Calculated properties

Q: What does DFT (r2SCAN) give for Sc2MgO in R-3m?
A: The convex hull distance ΔE_hull is 60 meV per atom, the E_coh is 4.73 eV atom⁻¹, the electronic DOS g(E_F) is 0.63 per eV per atom, the unrenormalized Sommerfeld coefficient γ_0 is 6.00 mJ/(mol K²) and the crystallographic density D_x is 3.13 g/cc.

Task: estimate the DFT (r2SCAN) result for Y5ScPd6 in Immm.
Answer: convex hull distance ΔE_hull 39 meV per atom, E_coh 4.98 eV atom⁻¹, electronic DOS g(E_F) 0.58 per eV per atom, unrenormalized Sommerfeld coefficient γ_0 16.3 mJ/(mol K²) and crystallographic density D_x 7.49 g/cc

Q: What does DFT (r2SCAN) give for TaNi2Au in I-4m2?
A: The convex hull distance ΔE_hull is 95 meV per atom, the E_coh is 5.33 eV atom⁻¹, the electronic DOS g(E_F) is 0.67 per eV per atom, the unrenormalized Sommerfeld coefficient γ_0 is 6.36 mJ/(mol K²), the crystallographic density D_x is 14.97 g/cc and the DFT+SOC formation energy is -0.187 eV atom⁻¹.

Task: estimate the DFT (r2SCAN) result for ZnHf4C2Sb in P-6m2, hexagonal.
Answer: convex hull distance ΔE_hull 81 meV per atom, E_coh 6.30 eV atom⁻¹, electronic DOS g(E_F) 0.46 per eV per atom, unrenormalized Sommerfeld coefficient γ_0 8.64 mJ/(mol K²), crystallographic density D_x 11.45 g/cc and DFT+SOC formation energy -0.712 eV atom⁻¹